## cotunnite-type strontium dihydride
revTPSS results
formation energy: -0.66 eV per atom
observed: formation enthalpy -180 kJ/mol (orthorhombic)

## BaMgS2 [P4/nmm]
r2SCAN+rVV10 results
mean electron effective mass: 0.46 electron masses

## Zn2Fe(PO4)2 [P-1]
HSE06 results
theoretical least direct gap: 3.78 eV

## CHf<sub>2</sub>Zn [R-3m]
r2SCAN results
theoretical band gap with spin-orbit coupling: 0.00 eV

## C<sub>10</sub>H<sub>16</sub>O<sub>5</sub> [P1], under an applied pressure of 2 GPa
r2SCAN+D3(BJ) results
remark: doubtful: the cell isn't fully relaxed
volume: 7.2 Å³ per atom

## L21 Co<sub>2</sub>GeSc
r2SCAN results
density: 7.43 g/cm³
cohesive energy: 4.75 eV/atom
states at Fermi level: 0.23 per eV per atom

## CsNa5Sb2 [Immm]
r2SCAN + spin-orbit coupling results
valence spin splitting: 0.00 meV
valence spin splitting coefficient α: 0.00 eV Å
conduction spin splitting: 0.00 meV
conduction spin splitting coefficient α: 0.00 eV Å

## C18H4Cl4N4S4 [P-1]
r2SCAN+rVV10 results
theoretical least direct gap: 1.39 eV

## ringwoodite (dimagnesium silicate), for T = 300 K
r2SCAN results
cubic forces at classical thermal displacements percent of harmonic: 13
four phonon percent of heat carrying phonons scattering: 4
tunnelling percent of conductivity: 2

## NiPTa<sub>4</sub> [P4/mcc], (1 0 1) slab, 5.7-Å-thick slab
MACE-MPA-0 (machine-learned potential) results
surface energy: 2.30 J/m²

## In<sub>3</sub>Li [Pm-3m]
r2SCAN results
electrons' mean free path at 300 K: 9.802 nm

## Cl<sub>6</sub>Fr<sub>2</sub>V [I4/mmm], for T = 300 K
r2SCAN+U+rVV10 results
frequency below which heat is carried in 100 nm grains (50%): 26 cm-1
frequency below which heat is carried in 100 nm grains (90%): 52 cm-1

## Ca2TeI2 [R-3m]
HSE06 results
theoretical band gap: 3.42 eV

## Cu<sub>4</sub>P<sub>3</sub>Se<sub>4</sub> [P-1], (1 0 0) slab, outermost layer Cu, subsurface P
r2SCAN results
surface energy: 0.31 J/m²

## α-chromic oxide
r2SCAN+U results
highest phonon frequency: 711 cm-1
highest longitudinal phonon frequency at gamma: 704 cm-1
mean phonon frequency: 427 cm-1
Debye temperature of the mean phonon frequency: 819 K
widest phonon gap: 39 cm-1
zero point energy: 79.4 meV/atom
observed: Debye temperature 755.7 K (α-Al2O3 type (trigonal), single crystal, 293 K, from elastic constants, from Hill average moduli, ultrasonic pulse)

## Br<sub>4</sub>I<sub>2</sub>K<sub>2</sub>Te [I4/m]
PET-OMat-S (machine-learned potential) results
remark: without LO-TO splitting
highest zone-center phonon frequency: 173 cm⁻¹

## In<sub>2</sub>SSn [I-42d], biaxially strained by -0.75% in the (001) plane
PET-OMat-S (machine-learned potential) results
lowest optical phonon at the zone centre (negative if imaginary): 33.21 cm⁻¹

## C<sub>2</sub>H<sub>7</sub>N<sub>3</sub>O<sub>2</sub> [P-1], under an applied pressure of 4 GPa
r2SCAN+D3(BJ) results
mean electron effective mass: 2.82 electron masses

## AsCo<sub>2</sub>PZr<sub>4</sub> [Pm]
r2SCAN results
mean Bader basin volume (Zr): 14.7 Å³
mean Bader basin volume (Co): 18.1 Å³
mean Bader basin volume (As): 22.1 Å³
mean Bader basin volume (P): 20.6 Å³

## CuIn4SnS8 [R3m]
r2SCAN results
interband ε2 (0.5 eV): 1.1
interband ε2 (0.75 eV): 1.0
interband ε2 (1 eV): 0.72
interband ε2 (1.25 eV): 2.4
interband ε2 (1.5 eV): 1.6
interband ε2 (2 eV): 2.0

## V5Mn2Zn3 [P4/nmm]
r2SCAN results
formation energy: -0.05 eV per atom

## AsCuTe [C2/m]
r2SCAN results
interband ε2 (0.5 eV): 23
interband ε2 (0.75 eV): 13
interband ε2 (1 eV): 16
interband ε2 (1.25 eV): 16
interband ε2 (1.5 eV): 16
interband ε2 (2 eV): 14

## AuF [P21/m]
HSE06 + spin-orbit coupling results
undoped conductivity over relaxation time (best conducting, 300 K): 0.084 ×10¹⁸ per Ω m s
undoped conductivity over relaxation time (best conducting, 600 K): 2.1 ×10¹⁸ per Ω m s
undoped conductivity over relaxation time (best conducting, 900 K): 7.9 ×10¹⁸ per Ω m s
undoped conductivity over relaxation time (second, 300 K): 0.074 ×10¹⁸ per Ω m s
undoped conductivity over relaxation time (second, 600 K): 1.7 ×10¹⁸ per Ω m s
undoped conductivity over relaxation time (second, 900 K): 5.8 ×10¹⁸ per Ω m s

## F<sub>8</sub>HgPd<sub>2</sub>Rb [P-1]
r2SCAN results
electron mass (at 3° from c): 4.2 m_e
electron mass (at 2° from a): 20 m_e